Task: estimate the DFT (r2SCAN) result for Gd3NSe3 (Pnma).
Answer: nearest neighbours (Gd–N) 2.19 Å and nearest neighbours (Gd–Se) 2.85 Å